{"compound": "hexagonal Pt2ZrAl", "space_group": "P6_3/mmc", "method": "r2SCAN", "energy above the convex hull [meV per atom]": 0.0, "cohesive energy of the solid [eV per atom]": 6.40, "density of states at the Fermi level [per eV per atom]": 0.57, "band-structure Sommerfeld coefficient γ_band [mJ/(mol K²)]": 5.36, "density [g/cm³]": 12.3, "formation energy with SOC [eV per atom]": -1.226}
{"compound": "orthorhombic HfZr2N", "space_group": "Immm", "method": "r2SCAN", "energy above the convex hull [meV per atom]": 31, "cohesive energy of the solid [eV per atom]": 6.65, "density of states at the Fermi level [per eV per atom]": 0.45, "band-structure Sommerfeld coefficient γ_band [mJ/(mol K²)]": 4.28, "density [g/cm³]": 8.59, "formation energy with SOC [eV per atom]": -1.014}
{"compound": "CrNi4Rh", "space_group": "P-1", "method": "r2SCAN", "energy above the convex hull [meV per atom]": 100, "cohesive energy of the solid [eV per atom]": 4.54, "density of states at the Fermi level [per eV per atom]": 1.37, "band-structure Sommerfeld coefficient γ_band [mJ/(mol K²)]": 19.38, "density [g/cm³]": 9.32}
{"compound": "rhombohedral Zr2Co15Ni2", "space_group": "R-3m", "method": "r2SCAN", "energy above the convex hull [meV per atom]": 55, "cohesive energy of the solid [eV per atom]": 4.89, "density of states at the Fermi level [per eV per atom]": 0.78, "band-structure Sommerfeld coefficient γ_band [mJ/(mol K²)]": 35.0, "density [g/cm³]": 8.58}